DFT results

Ir2Mn (space group Pnma, No. 62) by r²SCAN → bulk modulus B 250 GPa
Ni5Mn (space group Amm2, No. 38) by HSE06 → density of electronic states g(E) within roughly 0.4 eV on either side of the Fermi level 0.301 states/eV per atom, electron spin polarization in an energy window around EF -31.06 %, largest single-site spin moment (m_max) 3.897 μ_B
Zn2Ir4MgGe (space group P4/mmm, No. 123) by r²SCAN → abs(CQ) for Ge 3.48 MHz, highest nuclear quadrupole resonance frequency of germanium 0.580 MHz
Ruddlesden–Popper Al2Nd2SrO7 by r2SCAN+rVV10 (remark: 4f moments left out) → magnetic moment 0.00 μB/atom